Computed values

## CoNi2As4 (C2/m)
r²SCAN results
ε1 at 633 nm: -0.79
ε″(633 nm): 23

## Ni3As (No. 82)
r²SCAN results
ε1 at 633 nm: -3.3
ε″(633 nm): 20

## TiNiRuZn (Pmmm)
r²SCAN results
ε1 at 633 nm: 8.7
ε″(633 nm): 37

## LaMg6Cu6 (No. 71)
r²SCAN results
ε1 at 633 nm: -13
ε″(633 nm): 11

## ZrPd6Zn (No. 123)
r²SCAN results
ε1 at 633 nm: 17
ε″(633 nm): 33

## LaAg2Si2 (No. 139)
r²SCAN results
ε1 at 633 nm: 5.6
ε″(633 nm): 13

## ordered Ta0.5Nb0.5PdB (No. 38)
r²SCAN results
ε1 at 633 nm: 8.0
ε″(633 nm): 24

## Y6RhAu5 (No. 71)
r²SCAN results
ε1 at 633 nm: -2.7
ε″(633 nm): 5.4

## Pd2Ag3Au (No. 164)
r²SCAN results
ε1 at 633 nm: -12
ε″(633 nm): 16

## antiperovskite Lu3InN
r²SCAN results
ε1 at 633 nm: 10
ε″(633 nm): 23

## CaPd3Cu2 (No. 191)
r²SCAN results
ε1 at 633 nm: -7.8
ε″(633 nm): 21

## HfZrZnAl (I-4m2)
r²SCAN results
ε1 at 633 nm: -0.16
ε″(633 nm): 18

## Hf2V3Rh (No. 166)
r²SCAN results
ε1 at 633 nm: -11
ε″(633 nm): 31

## BaRhAl4Si2 (No. 123)
r²SCAN results
ε1 at 633 nm: 6.1
ε″(633 nm): 21

## PdAuO2 (No. 12)
r²SCAN results
ε1 at 633 nm: 6.5
ε″(633 nm): 12

## CrIr3 (No. 221)
r²SCAN results
ε1 at 633 nm: 11
ε″(633 nm): 35

## SnTa3Te6 (P63/mcm)
r²SCAN+rVV10 results
ε1 at 633 nm: 11
ε″(633 nm): 10

## Fe5Al3 (No. 229)
r²SCAN results
ε1 at 633 nm: -2.8
ε″(633 nm): 13

## CrFe2Rh (No. 25)
r²SCAN results
ε1 at 633 nm: -0.69
ε″(633 nm): 30

## MgPd9Bi2 (No. 123)
r²SCAN results
ε1 at 633 nm: -3.1
ε″(633 nm): 36

## Ca3Ni2Si3 (No. 63)
r²SCAN results
ε1 at 633 nm: -0.64
ε″(633 nm): 10

## Ca5AgGa2 (No. 140)
r²SCAN results
ε1 at 633 nm: -10
ε″(633 nm): 14

## Ru2MnAl (Fm-3m)
r²SCAN results
ε1 at 633 nm: 3.4
ε″(633 nm): 31

## SrAgAuGa2 (No. 44)
r²SCAN results
ε1 at 633 nm: -9.9
ε″(633 nm): 26

## NiZn2Al (P63/mmc)
r²SCAN results
ε1 at 633 nm: 5.0
ε″(633 nm): 14

## ScMgIn (No. 194)
r²SCAN results
ε1 at 633 nm: -1.6
ε″(633 nm): 13

## Mg3Rh2Pd (No. 123)
r²SCAN results
ε1 at 633 nm: -8.4
ε″(633 nm): 16

## Sr2Mg17 (P63/mmc)
r²SCAN results
ε1 at 633 nm: -24
ε″(633 nm): 15

## LaCuGe (No. 187)
r²SCAN results
ε1 at 633 nm: 4.4
ε″(633 nm): 13

## Sn5Sb4Te (No. 71)
r²SCAN+rVV10 results
ε1 at 633 nm: -25
ε″(633 nm): 28

## Ta7Ru6B8 (P6/m)
r²SCAN results
ε1 at 633 nm: 13
ε″(633 nm): 30

## Mg3PdAl3Si2 (P-62m)
r²SCAN results
ε1 at 633 nm: 4.1
ε″(633 nm): 35